| crystal | symmetry | method | result |
|---|---|---|---|
| monoclinic SnSiSe3 | P2_1/m | rev-vdW-DF2 | volume of the conventional unit cell (Z = 2) 266.1 Å³ |
| monoclinic Pd2Pt2In | C2/m | r²SCAN | volume of the conventional unit cell (Z = 2) 159.0 Å³; volume per atom 15.90 Å³ |
| tetragonal YLuNBi | P4/nmm | MACE-MPA-0 (machine-learned potential) | volume of the conventional unit cell 182.5 Å³; number of formula units Z 2 |
| AlGaSnI6 | R3 | r²SCAN+D3(BJ) | volume of the conventional unit cell (hexagonal axes) 1107 Å³; number of formula units Z 3 |
| orthorhombic TiMoSi4C6 | Pmm2 | r²SCAN | volume of the conventional unit cell 134.5 Å³; number of formula units Z 1 |
| monoclinic Al2Ti2O7 | C2/m | HSE06 | volume of the conventional unit cell 250.2 Å³; number of atoms in the cell 22; volume per atom 11.37 Å³ |
| monoclinic Na2SiN2 | C2/m | PET-OMat-S+D3(BJ) (machine-learned potential) | volume of the conventional unit cell (Z = 2) 151.3 Å³ |
| rhombohedral copper indium disulfide (CuInS2) | R3m | PBE | volume of the conventional unit cell (hexagonal axes, Z = 3) 242.5 Å³; volume per atom 20.21 Å³ |